First-principles data

Formula; Space group; Case; Method; Remark; Result
HgI6Ti2; C2/m; -; r²SCAN+SOC; -; spin-only saturation magnetization μ₀M_s 0.06 T
B3Ir3Ni2; Imm2; -; r²SCAN; -; V/N 10 Å^3/atom
diamond cubic Si; Fd-3m; Si–Pt defect pair (Si_i–Pt_Si); HSE; "Pt_Si–Si_i(0) has rearranged away from the named sites; shallow levels aren't counted"; lowest stable charge state 0 e
Ag2Br8IrRb; P-1; -; HSE; -; calculated bandgap E_g for a single spin orientation 0.31 eV
ordered ZnSe0.75S0.25; P-43m; N-on-Se substitution, growth conditions most conducive to defect formation; r²SCAN with HSE06 band edges; -; formation energy with the Fermi level at midgap 1.64 eV
Al5AuGaLa; P4mm; -; r²SCAN-L; doubtful: it includes the strain energy of another functional's geometry; mixing energy relative to LaAuGa6 and LaAuAl6 in the P4/mmm structure -44.71 meV per atom
Ba2CaGe4Zn3; P-4m2; -; r²SCAN; -; ρλ along the worst axis 191 ×10⁻¹⁶ Ω m²
AcAlTe2; P21/m; -; DD-RSH-CAM; -; calculated band gap E_g 1.3 eV
CNTi2; R-3m; -; r²SCAN; -; "imaginary part of the interband dielectric function at 0.5 eV 6.5; imaginary part of the interband dielectric function at 0.75 eV 5.2; imaginary part of the interband dielectric function at 1 eV 4.9; imaginary part of the interband dielectric function at 1.25 eV 4.2; imaginary part of the interband dielectric function at 1.5 eV 4.4; imaginary part of the interband dielectric function at 2 eV 5.7"
Ag3NbS3Se; R3m; -; DFT-LDA; -; direction-averaged hole mass m_h (harmonic mean) 0.627 m0
LaMoO6Sc; P312; holes; r²SCAN+SOC; -; "Seebeck coefficient α for a doping density of 1e+18/cm³ at 900 K 840 μV K⁻¹; Seebeck coefficient α for a doping density of 1e+19/cm³ at 900 K 641 μV K⁻¹; Seebeck coefficient α for a doping density of 1e+20/cm³ at 900 K 443 μV K⁻¹; Seebeck coefficient α for a doping density of 1e+21/cm³ at 900 K 248 μV K⁻¹"
B2 NdZn(110) on a CsCl-type TbMg(110) substrate; -; -; r²SCAN+rVV10; -; "ideal work of separation 2.21 J/m^2; minimum interfacial distance 3.02 angstrom; contact potential difference (CPD) -0.37 eV"